Computed values

At the r2SCAN level, a (21-31)-oriented LaNi$_{2}$Ir$_{3}$ surface (P6/mmm) (non-spin-polarized) shows a surface energy of 2.24 J/m2.
At the HSE06 level, BaSrSbF (P4/nmm) (in the unit cell of BaSrBiF) shows a calculated smallest direct gap of 1.569 eV.
According to r2SCAN, Cr3C (Pnma) has a nearest neighbours (Cr–C) of 2.05 Å.
According to r2SCAN+U, inverse weberite ZnFeF$_{5}$·2H$_{2}$O has a nearest neighbours (O–H) of 0.97 Å, a nearest neighbours (H–F) of 1.84 Å, a nearest neighbours (Fe–F) of 1.93 Å and a nearest neighbours (Zn–O) of 2.02 Å.
At the r2SCAN level, Sr4MgSi2N6 (Fddd) shows a rms displacement along one axis at 0 K (Sr) of 0.041 Å, a rms displacement along one axis at 0 K (Mg) of 0.052 Å, a rms displacement along one axis at 0 K (Si) of 0.041 Å and a rms displacement along one axis at 0 K (N) of 0.058 Å.
At the r2SCAN level, VRh$_{6}$Zn$_{5}$ (Cmmm) shows an elastic constant (C44) of 105 GPa, an elastic constant (C55) of 106 GPa and an elastic constant (C66) of 54.6 GPa.
At the r2SCAN level, Mg$_{30}$CdZnO$_{32}$ (P4/mmm) (300 K) shows a cubic forces at classical thermal displacements percent of harmonic of 12 and a four phonon percent of heat carrying phonons scattering of 4.
According to r2SCAN, La$_{4}$Ir$_{2}$Pt (I-42d) has a states at Fermi level with spin-orbit coupling of 0.22 per eV per atom and a cohesive energy with spin-orbit coupling of 5.63 eV/atom.
At the r2SCAN level, a (101)-oriented Mg$_{6}$CrVO$_{8}$ surface (P4/mmm) (MgCrO$_{2}$-terminated, with Mg$_{2}$O$_{2}$ beneath) shows a work function of 3.24 eV.
According to HSE06, wurtzite GeC (P63mc) has a volume of 11.8 Å³/atom.
At the r2SCAN level, ThSiH (Cmcm) shows a wavelength (dip in reflectance) of 440 nm and a reflectance (dip in reflectance) of 42 %.
According to r2SCAN shifted to the HSE06 gap, LiTlP$_{2}$O$_{7}$ (P2$_{1}$) has an onset of direct absorption at 1 per μm of 4.78 eV, a calculated onset above band gap of 0.52 eV, an onset of direct absorption at 10 per μm of 5.11 eV, a direct absorption at 589 nm of 0.00 per μm and an efficiency of an ideal solar cell 0.5 μm thick by direct absorption of 0.0 %.